DFT results

1. InLa2NiO6 (P63/mcm, No. 193): r2SCAN+U cell volume 320.4 Å³, number of atoms in the cell 20
2. Cl6CsInMn (P312, No. 149): r2SCAN+U+rVV10 cell volume (Z = 1) 288.2 Å³, volume per atom 32.02 Å³
3. CuGdS2 (P21/c, No. 14): DFT (PBE) cell volume 306.6 Å³, number of atoms in the cell 16
4. AsIn7P6 (Cmc21, No. 36): r2SCAN+rVV10 cell volume 1447 Å³, number of atoms in the cell 56
5. Al5TaTi2 (Pmm2, No. 25): DFT (PBEsol) cell volume 125.9 Å³, number of formula units Z 1, volume per atom 15.74 Å³
6. GaOs (Pm-3m, No. 221): DFT (PBEsol) cell volume (Z = 1) 27.39 Å³
7. ordered Mg0.5Zn0.5O (P3m1, No. 156): DFT-LDA cell volume 45.37 Å³, number of atoms in the cell 4
8. As4Te3S3 (Cm): HSE06+D3 cell volume 507.7 Å³, number of formula units Z 2